First-principles data

r2SCAN+rVV10 gives triclinic Re<sub>2</sub>Se<sub>3</sub>S (P-1) a crystallographic density D<sub>x</sub> of 8.72 g/cm³, an energy above the convex hull of competing phases of -4 meV/atom and a cohesion energy of 5.05 eV per atom.
r2SCAN+rVV10 gives Rb2PtBr5 (I4/mmm) a crystallographic density D<sub>x</sub> of 4.61 g/cm³ and a cohesion energy of 3.10 eV per atom.
r2SCAN+rVV10 predicts that monoclinic KPb<sub>2</sub>SbTe<sub>4</sub> (C2/m) has a crystallographic density D<sub>x</sub> of 6.47 g/cm³, an energy above the convex hull of competing phases of 11 meV/atom and a cohesion energy of 3.03 eV per atom.
r2SCAN+rVV10 predicts that hexagonal TlMgCl<sub>3</sub> (P6<sub>3</sub>/mmc) has a crystallographic density D<sub>x</sub> of 4.55 g/cm³, an energy above the convex hull of competing phases of 16 meV/atom and a cohesion energy of 3.46 eV per atom.
r2SCAN+rVV10 gives 2H-WTe<sub>2</sub> (non-spin-polarized) a crystallographic density D<sub>x</sub> of 9.46 g/cm³ and a cohesion energy of 4.55 eV per atom. As measured, WTe2 (orthorhombic, Pmn21) has a density of 9.44 g/cm³.
r2SCAN predicts that tetragonal Li<sub>2</sub>CaSnS<sub>4</sub> (I-42m) has a crystallographic density D<sub>x</sub> of 2.90 g/cm³, an energy above the convex hull of competing phases of 40 meV/atom and a cohesion energy of 3.90 eV per atom.
r2SCAN+U gives rhombohedral CoTiAs<sub>2</sub>O<sub>6</sub> (R3) a crystallographic density D<sub>x</sub> of 4.12 g/cm³.
r2SCAN gives triclinic Ta<sub>3</sub>Mn<sub>8</sub>Al (P1) a crystallographic density D<sub>x</sub> of 10.16 g/cm³ and a cohesion energy of 4.51 eV per atom.